Computed values

Q: What does PET-MAD, on structures that it relaxed and DFT didn't give for the OsNbP(210) surface (space group Pnma, #62) (remark: on (210), nearest to Nb and Os)?
A: The energy barrier for dissociating gaseous N2 on the surface from a machine learning force field (MLFF), with structures optimised by the same model is 1.21 eV, the dissociation barrier of adsorbed N2 (MLIP, on MLIP-relaxed structures) is 1.97 eV and the transition-state energy for N2 dissociation (MLIP energies and geometries) is 1.21 eV.